Crystal & Space group & Method & Result \\
\hline
CaLa$_{2}$Li$_{3}$ & P4/mmm, tetragonal & HISS & conventional cell volume 189.2 Å³; number of formula units Z 1; volume per atom 31.53 Å³ \\
CuAlSe$_{2}$ & P4$_{2}$/m, tetragonal & r2SCAN+rVV10 & conventional cell volume 199.8 Å³; number of formula units Z 2 \\
HfNb$_{3}$N$_{4}$ & Pmmm, orthorhombic & DFT-LDA & conventional cell volume (Z = 1) 84.23 Å³ \\
Ni$_{2}$GeSb & P-6m2, hexagonal & GGA-PBEsol & conventional cell volume 60.88 Å³; number of formula units Z 1 \\